{"formula": "Ca2GeO4", "sg": "Imma", "case": "temperature: 300, mass of: Ca, mass: 24.3", "xc": "Boltzmann equation in r2SCAN, with Ca's mass set to 24.3", "directionally averaged κ_L at room temperature from the r2SCAN phonon BTE with one element's mass altered [W/(m·K)]": 8.35, "phonon thermal conductivity κ_ph in the highest-κ direction at room temperature, from the Boltzmann equation with r2SCAN and a modified mass for one element [W/(m·K)]": 10.11, "r2SCAN BTE phonon thermal conductivity κ_ph in the direction of poorest heat conduction at room temperature, with one element assigned a different mass [W/(m·K)]": 7.33, "lattice thermal conductivity anisotropy κ_max/κ_min at room temperature with one element's mass changed (BTE, r2SCAN)": 1.38, "r2SCAN BTE isotope-pure κ_ph at room temperature, averaged over directions, with one element assigned a different mass [W/(m·K)]": 8.43, "average frequency-normalised phonon broadening at room temperature from Boltzmann transport in r2SCAN with a modified mass for one element [%]": 1.40}
{"formula": "CaZnOS", "sg": "P63mc", "case": "temperature: 300, grain: 20, mass of: Ca, mass: 150.0", "xc": "Boltzmann equation in r2SCAN, with Ca's mass set to 150", "directionally averaged κ_L at room temperature from the r2SCAN phonon BTE with one element's mass altered [W/(m·K)]": 6.59, "phonon thermal conductivity κ_ph in the highest-κ direction at room temperature, from the Boltzmann equation with r2SCAN and a modified mass for one element [W/(m·K)]": 6.92, "r2SCAN BTE phonon thermal conductivity κ_ph in the direction of poorest heat conduction at room temperature, with one element assigned a different mass [W/(m·K)]": 5.92, "lattice thermal conductivity anisotropy κ_max/κ_min at room temperature with one element's mass changed (BTE, r2SCAN)": 1.17, "r2SCAN BTE isotope-pure κ_ph at room temperature, averaged over directions, with one element assigned a different mass [W/(m·K)]": 6.76, "average frequency-normalised phonon broadening at room temperature from Boltzmann transport in r2SCAN with a modified mass for one element [%]": 1.48}